Computed values

BaMg2Ag4Al [R-3m] was studied in r²SCAN, where its density of states at the Fermi energy equals 0.53 per eV per atom.
Ca₄Zr₃TaN₈ [R3̄m] was studied in r²SCAN, where its density of states at the Fermi energy equals 0.13 per eV per atom.
CuAuGa2Te4 [I-42m] was studied in r2SCAN+rVV10, where its density of states at the Fermi energy equals 0.013 per eV per atom.
YIn₂Al [P4/mmm] was studied in r²SCAN, where its density of states at the Fermi energy equals 0.45 per eV per atom.
FeRuIr [Imm2] was studied in r²SCAN, where its density of states at the Fermi energy equals 0.97 per eV per atom.
Within r²SCAN, Y₆O [Pnma] is found to have a density of states at the Fermi energy of 0.74 per eV per atom.
Within r²SCAN, V₂B [Fddd] is found to have a density of states at the Fermi energy of 0.53 per eV per atom.
Within r²SCAN, Zn [C2/m] is found to have a density of states at the Fermi energy of 0.19 per eV per atom.